With DFT-PBEsol, we obtain for hexagonal Ce3Ga3Ge2O10S3 (space group P-62c) a spin moment per Ce atom of 0.90 Bohr magnetons.